Computed values

Compound  Space group  Case  Method  BEEF-vdW ensemble uncertainty in the Cl adsorption energy [eV]  Bayesian error estimate for the OH adsorption energy (BEEF-vdW) [eV]  BEEF-vdW error estimate for the adsorption energy of Cl relative to that of OH [eV]
RuAl6  Cmcm  (111) surface, slab: large  the study of adsorption in BEEF-vdW (on RPBE's structures)  0.19  0.29  0.13